Calculated properties

1. GaFeCo2 (Fm-3m, No. 225): r²SCANh spin magnetic moment of Co 1.44 Bohr magnetons, spin magnetic moment of Fe 3.12 Bohr magnetons